| formula | symmetry | case | theory | result |
|---|---|---|---|---|
| Y2CoPtB | P4/mmm | - | HSE06 hybrid DFT | density of states within about 0.2 eV of the Fermi level 0.424 states/eV per atom; shear modulus (Hill average) 38.59 GPa; Young's modulus (Hill average) 103.8 GPa; elastic constant C11 212.5 GPa; elastic constant C12 53.69 GPa; elastic constant C13 44.43 GPa |
| TaW7 | C2/m | uniaxial strain ∥ [100]: +0.8% | GGA-PBEsol | density of states within about 0.2 eV of the Fermi level 0.393 states/eV per atom; energy relative to the unstrained cell 0.991 meV/atom; uniaxial stress, positive in tension 2.683 GPa |
| V4N3 | I4/mmm | fixed Nb4N3 cell | r2SCAN meta-GGA | density of states within about 0.2 eV of the Fermi level 0.945 states/eV per atom |
| WAs2 | C2/m | - | v2-sregTM | density of states within about 0.2 eV of the Fermi level 0.382 states/eV per atom |